Crystal & Space group & Theory & Remark & Result \\
\hline
CsLu2F7 & Cmmm & DFT (PBE) & - & magnetic moment per formula unit 0.00 μB \\
tetragonal HfLaRh & #139 & DFT (r2SCAN) & - & magnetic moment 0.00 μB/formula unit \\
orthorhombic FFeO & #62 & r2SCAN+U & - & net moment 0.00 μB/formula unit \\
hexagonal AlRhTh & #189 & DFT (r2SCAN) & - & magnetic moment 0.00 μB per formula unit \\
tetragonal Cu$_2$O$_6$W & #136 & r2SCAN+U & - & total magnetic moment 0.00 μB/formula unit \\
tetragonal B$_2$Ta$_5$Zn & #140 & DFT (PBE) & - & net moment per formula unit 0.00 μB \\
Ca2ZnGa & Fm-3m & DFT (r2SCAN) & - & total spin moment 0.00 μB/formula unit \\
monoclinic CaGeNaPt$_2$ & #9 & DFT (r2SCAN) & - & magnetic moment 0.00 μB per formula unit \\
orthorhombic CdO$_5$Zn$_4$ & #33 & DFT (r2SCAN) & - & total magnetization 0.00 μB per formula unit \\
TiMo3Co8 & P-4m2 & DFT (r2SCAN) & another spin order may be lower & magnetic moment per formula unit 15.69 μB \\
tetragonal Cs$_2$F$_4$V & #139 & HSE12 & - & magnetic moment per formula unit 0.00 μB \\
rhombohedral GeNi$_{16}$O$_{48}$Sn$_{15}$ & #146 & hybrid DFT (HSE06) & the magnetic order is undecided & total magnetization 0.00 μB per formula unit \\
rutile O$_2$V & #136 & optB86b-vdW+U & - & total magnetic moment per formula unit 1.00 μB \\
cubic Ba$_2$CoO$_6$Sb & #225 & DFT (r2SCAN) & not the ground state & net moment 4.0 μB/formula unit \\
orthorhombic AlNiPt$_2$ & #65 & DFT (r2SCAN) & - & total spin moment 0.85 μB/formula unit \\
triclinic Cl$_8$InPuSn$_2$ & #2 & r2SCAN+U & - & magnetic moment 5.00 μB/formula unit \\
trigonal BeCO$_3$ & #152 & hybrid DFT (HSE06) & - & total magnetization 0.00 μB per formula unit \\
rhombohedral Ba$_3$Cs$_2$I$_8$ & #166 & DFT (PBE) & - & net magnetisation per formula unit 0.00 μB \\
In3GaP4 & I-42m & DFT (r2SCAN) & - & total spin moment 0.00 μB per formula unit \\
Sr2Pt & Pnma & DFT (LDA) & - & net magnetisation per formula unit 0.00 μB \\
tetragonal GeO$_6$RuSr$_2$ & #87 & DFT (PBEsol) & another spin order may be lower & total spin moment 2.0 μB/formula unit \\
erbium orthovanadate & I$\bar{4}$m2, #119 & DFT (r2SCAN) & another spin order may be lower & total spin moment 3.03 μB/formula unit \\
Pt2TiO6 & P321 & r2SCAN+U & - & net moment per formula unit 0.00 μB \\
monoclinic BFeSc$_2$Zn & #12 & DFT (PBEsol) & - & magnetic moment 0.27 μB per formula unit \\